First-principles data

monoclinic Mg2Mn5O12 (space group P2/m) by r2SCAN+U -> ρ_calc 4.10 g/cm³, formation energy with respect to competing phases 63 meV atom⁻¹
BaPtO3 (space group P63mc) by r²SCAN -> ρ_calc 8.07 g/cm³, formation energy with respect to competing phases -55 meV atom⁻¹, cohesive energy (E_coh) 4.96 eV atom⁻¹
Na2TiF6 (space group P321) by r²SCAN -> ρ_calc 2.80 g/cm³, formation energy with respect to competing phases -52 meV atom⁻¹, cohesive energy (E_coh) 4.81 eV atom⁻¹ [measured: Na2TiF6 (hexagonal, P-3m1): density 2.78 g/cm³]
tetragonal RbTlBr2 (space group P4/mmm) by r2SCAN+rVV10 -> ρ_calc 5.82 g/cm³, formation energy with respect to competing phases 1 meV atom⁻¹, cohesive energy (E_coh) 3.01 eV atom⁻¹
NbP (space group I41md) by r²SCAN -> ρ_calc 6.44 g/cm³, formation energy with respect to competing phases -166 meV atom⁻¹, cohesive energy (E_coh) 6.02 eV atom⁻¹, N(EF) 0.05 per eV per atom [measured: density 6.5 g/cm³ (tetragonal, 298 K)]
Rb5Ba2O (space group I-4m2) by r2SCAN+rVV10 -> ρ_calc 2.15 g/cm³, formation energy with respect to competing phases 62 meV atom⁻¹, cohesive energy (E_coh) 2.08 eV atom⁻¹, N(EF) 0.77 per eV per atom
K2GeF6 (space group P-3m1) by r2SCAN+rVV10 -> ρ_calc 3.61 g/cm³, cohesive energy (E_coh) 4.30 eV atom⁻¹ [measured: density 3.32 g/cm³]
orthorhombic Sr3SnH2 (space group Cmcm) by r²SCAN -> ρ_calc 3.92 g/cm³, formation energy with respect to competing phases 1 meV atom⁻¹, cohesive energy (E_coh) 2.93 eV atom⁻¹
hexagonal lead metastannate (space group P6322) by r²SCAN -> ρ_calc 7.13 g/cm³, formation energy with respect to competing phases 20 meV atom⁻¹, cohesive energy (E_coh) 4.54 eV atom⁻¹ [measured: PbSnO3 (phase not stated): density 8.1 g/cm³]
SmMg2Cu2Sb3 (space group P3m1) by r²SCAN -> ρ_calc 6.35 g/cm³, N(EF) 0.14 per eV per atom
monoclinic LiAs5O12 (space group P21/m) by GGA-PBEsol -> ρ_calc 4.98 g/cm³
CsMnN2 (space group Fd-3m) by r²SCAN -> ρ_calc 5.49 g/cm³, cohesive energy (E_coh) 3.70 eV atom⁻¹, N(EF) 0.45 per eV per atom
monoclinic LaCu5S4 (space group P2/m) by GGA-PBE -> ρ_calc 5.36 g/cm³, formation energy with respect to competing phases 25 meV atom⁻¹, cohesive energy (E_coh) 4.06 eV atom⁻¹
monoclinic Na2MnS3 (space group C2/m) by r²SCAN -> ρ_calc 2.90 g/cm³, formation energy with respect to competing phases 3 meV atom⁻¹, cohesive energy (E_coh) 3.46 eV atom⁻¹
monoclinic Hg2MnI6 (space group C2/m) by r2SCAN+U+rVV10 -> ρ_calc 6.08 g/cm³, formation energy with respect to competing phases 13 meV atom⁻¹
cubic Fe2GaSi (space group Fm-3m) by r²SCAN -> ρ_calc 7.89 g/cm³, cohesive energy (E_coh) 4.24 eV atom⁻¹, N(EF) 0.566 per eV per atom
tetragonal ErNi2As2 (space group I4/mmm) by LDA -> ρ_calc 9.71 g/cm³, N(EF) 0.32 per eV per atom
TaP (space group Fm-3m) by r²SCAN -> ρ_calc 10.97 g/cm³, cohesive energy (E_coh) 6.15 eV atom⁻¹, N(EF) 0.651 per eV per atom [measured: TaP (tetragonal, I41md): density 11.15 g/cm³ (theoretical density)]
tetragonal lithium calcium silicate (space group I-42m) by r²SCAN -> ρ_calc 2.97 g/cm³, formation energy with respect to competing phases -19 meV atom⁻¹, cohesive energy (E_coh) 5.57 eV atom⁻¹
quaternary Heusler TiFeCoAl by GGA-PBE -> ρ_calc 6.44 g/cm³, formation energy with respect to competing phases -43 meV atom⁻¹, cohesive energy (E_coh) 5.24 eV atom⁻¹
hexagonal TiCrAs2 (space group P-6m2) by GGA-PBEsol -> ρ_calc 6.43 g/cm³, N(EF) 0.44 per eV per atom
tetragonal K3LaSb2 (space group I-42d) by r2SCAN+rVV10 -> ρ_calc 3.26 g/cm³, cohesive energy (E_coh) 2.88 eV atom⁻¹
tetragonal KCuTe (space group P4/nmm) by r²SCAN -> ρ_calc 4.69 g/cm³, formation energy with respect to competing phases 80 meV atom⁻¹, cohesive energy (E_coh) 2.96 eV atom⁻¹
orthorhombic scandium monogermanide (space group Cmcm) by r²SCAN -> ρ_calc 5.12 g/cm³, formation energy with respect to competing phases -41 meV atom⁻¹, cohesive energy (E_coh) 4.85 eV atom⁻¹, N(EF) 0.47 per eV per atom